I6 K1 Np1 (No. 12) by r2SCAN+rVV10 -> conduction-band effective mass along b 1.1 m_0, electron effective mass me* at 3° to [10−1] 9.9 m_0, electron effective mass me* at 4° to [101] 15 m_0
Ca1 In1 Pt2 Sn1 (No. 129) by r2SCAN meta-GGA -> computed VBM–CBM gap 0.00 eV
Pd3 Sc1 (No. 221), on the lattice of CmPd3 by DFT (PBEsol) -> mean nearest-neighbour distance 2.890 angstrom, Sc-site bond length averaged over the 12 nearest neighbours 2.890 angstrom
TlCd5O(OH)6F5 (Pm) by G0W0 from HSE06 -> min. Eg^dir (G0W0, HSE06 start) 3.81 eV, Eg^dir − Eg (HSE06+G0W0) 0.00 eV
Hf1 Ni1 Sb1 (No. 216) by r2SCAN meta-GGA -> mean net atomic charge of Hf from Bader analysis 1.54 e, mean net atomic charge of Ni from Bader analysis -0.88 e, mean net atomic charge of Sb from Bader analysis -0.67 e
Mo2 Te8 Ti1 V1 (No. 25) by BEEF-vdW (remark: doubtful: it includes the strain energy of another functional's geometry) -> E_f -0.29 eV atom⁻¹
C12H4F4I2N2 (No. 2) by r2SCAN+rVV10 -> I 5p PDOS per atom integrated over occupied states 4.8, occupied I 5p band center relative to the valence band maximum -1.60 eV, F 2p PDOS per atom integrated over occupied states 5.2, occupied F 2p band center relative to the valence band maximum -6.26 eV
Ca3 Ga8 Ni3 (No. 71) by r2SCAN meta-GGA -> unscreened Drude plasma energy 3.68 eV, minimum principal-axis bare plasma energy ħω_p,min 3.06 eV, lowest plasmon excitation energy 14.00 eV, plasmonic FOM (−Re ε/Im ε) at 633 nm 0.14, solar-weighted absorptance of an optically thick sample 41 %, luminous transmittance of a 10 nm thick film 24 %
Nb1 Ta1 Ti1 (No. 156) by DFT (PBEsol) -> average DOS within approximately ±0.2 eV of the Fermi level 1.487 states/eV per atom, average Fermi velocity 2.881 10⁵ m/s, shear modulus (VRH average) 49.47 GPa, Hill Young's modulus EH 135.1 GPa, single-crystal elastic constant C11 230.3 GPa, single-crystal elastic constant C12 147.1 GPa
As1 K2 Tl1 (No. 11) by r2SCAN+rVV10 -> main component Vzz of the EFG tensor at Tl 68.4 ×10²¹ V/m², EFG asymmetry (Tl) 0.29, main component Vzz of the EFG tensor at As 4.12 ×10²¹ V/m², EFG asymmetry (As) 0.51, abs(CQ) for As 30.9 MHz, highest ν_NQR(As) 16.1 MHz
Br4 Cs1 Fe1 Tl1 (No. 11) by r2SCAN+U+rVV10 -> Cs 5p PDOS per atom integrated over occupied states 6.0, occupied Cs 5p band center relative to the valence band maximum -7.42 eV, Tl 6s PDOS per atom integrated over occupied states 2.0, occupied Tl 6s band center relative to the valence band maximum -3.87 eV, Tl 6p PDOS per atom integrated over occupied states 0.8, Fe 3d PDOS per atom integrated over occupied states 6.3
Bi2 Fe1 Zr6 (No. 189) by r2SCAN meta-GGA (remark: metallic, and in good metals electrons carry most of the heat) -> bulk-to-shear modulus ratio 2.09, longitudinal sound velocity vL 4.49 km s⁻¹, shear-wave speed cs 2.43 km s⁻¹, average elastic wave velocity vm 2.71 km s⁻¹, Debye temperature θD 286 K, amorphous limit of the lattice thermal conductivity 0.66 W/m·K